Simulation summary

Within r2SCAN, YInO3 (No. 161) is found to have a volume of the conventional unit cell (hexagonal axes) of 407.7 Å³ and a number of atoms in the cell of 30.
Within r2SCAN, NbVB3 (No. 63) is found to have a volume of the conventional unit cell (Z = 4) of 183.4 Å³ and a volume per atom of 9.170 Å³.
Within HSE06, Mg2AgHg3 (No. 166) is found to have a volume of the conventional unit cell (hexagonal axes) of 394.4 Å³ and a number of formula units Z of 3.
Within r2SCAN, KCoS2 (No. 14) is found to have a volume of the conventional unit cell of 388.8 Å³ and a number of formula units Z of 4.
HfSnO4 (No. 109) was studied in PBEsol, where its volume of the conventional unit cell equals 295.6 Å³ and its number of formula units Z equals 4.
FeSbO4 (No. 65) was studied in HISS, where its volume of the conventional unit cell (Z = 2) equals 130.2 Å³.
Within r²SCAN+rVV10, AlOBr (No. 29) is found to have a volume of the conventional unit cell of 238.7 Å³ and a number of formula units Z of 4.
Ni15Al4Ge (No. 123) was studied in CHGNet 0.3.0 (machine-learned potential), where its volume of the conventional unit cell equals 225.4 Å³ and its number of atoms in the cell equals 20.